When WTlOIBr₃ (Cm) is calculated with PET-MAD-S 1.6 (machine-learned potential) (remark: doubtful: it includes the strain energy of another functional's geometry), the enthalpy of mixing ΔH_mix from the C2/m end members WTlOBr₄ and WTlOI₄ is -0.112 meV atom⁻¹.